Simulation summary

Crystal	Space group	Functional	Result
ScVSbO$_{6}$	C2/c	r2SCAN+U	one-dimensional rms displacement of Sc atoms at 298 K 0.070 angstrom; one-dimensional rms displacement of V atoms at 298 K 0.064 angstrom; one-dimensional rms displacement of Sb atoms at 298 K 0.058 angstrom; one-dimensional rms displacement of O atoms at 298 K 0.072 angstrom
monoclinic FeAsO$_{4}$	P2$_{1}$/c	r2SCAN+U	one-dimensional rms displacement of Fe atoms at 298 K 0.077 angstrom; one-dimensional rms displacement of As atoms at 298 K 0.072 angstrom; one-dimensional rms displacement of O atoms at 298 K 0.102 angstrom
Zn$_{3}$SeS$_{2}$	Cc	DFT-r2SCAN	one-dimensional rms displacement of Zn atoms at 298 K 0.106 angstrom; one-dimensional rms displacement of Se atoms at 298 K 0.092 angstrom; one-dimensional rms displacement of S atoms at 298 K 0.092 angstrom
AlPO$_{4}$	I$\bar{4}$	DFT-r2SCAN	one-dimensional rms displacement of Al atoms at 298 K 0.095 angstrom; one-dimensional rms displacement of P atoms at 298 K 0.092 angstrom; one-dimensional rms displacement of O atoms at 298 K 0.127 angstrom
Bi$_{2}$TeO$_{6}$	P2$_{1}$/c	DFT-r2SCAN	one-dimensional rms displacement of Bi atoms at 298 K 0.104 angstrom; one-dimensional rms displacement of Te atoms at 298 K 0.092 angstrom; one-dimensional rms displacement of O atoms at 298 K 0.116 angstrom
Ga$_{5}$P$_{3}$Se$_{3}$	Pmm2	DFT-r2SCAN	one-dimensional rms displacement of Ga atoms at 298 K 0.091 angstrom; one-dimensional rms displacement of P atoms at 298 K 0.083 angstrom; one-dimensional rms displacement of Se atoms at 298 K 0.099 angstrom
RbLiF2	C2/c	DFT-r2SCAN	one-dimensional rms displacement of Rb atoms at 298 K 0.136 angstrom; one-dimensional rms displacement of Li atoms at 298 K 0.125 angstrom; one-dimensional rms displacement of F atoms at 298 K 0.146 angstrom
CaCu$_{6}$O$_{8}$	Fm$\bar{3}$m	DFT-r2SCAN	one-dimensional rms displacement of Ca atoms at 298 K 0.071 angstrom; one-dimensional rms displacement of Cu atoms at 298 K 0.072 angstrom; one-dimensional rms displacement of O atoms at 298 K 0.079 angstrom